First-principles data

r²SCAN+rVV10 gives Cu2GeHgSTe3 (space group Cm) a total magnetic moment per atom of 0.00 μB per atom.